When hexagonal Al3CuIrNiZr3 (No. 174) is calculated with r²SCAN, the energy above the ground-state hull is 3 meV/atom, the atomization energy per atom is 5.58 eV per atom, the DOS(EF) is 0.30 per eV per atom, the unrenormalized Sommerfeld coefficient γ0 is 6.30 mJ/(mol K²), the crystallographic density Dx is 7.44 g/cm^3 and the ΔEf with SOC is -0.744 eV per atom.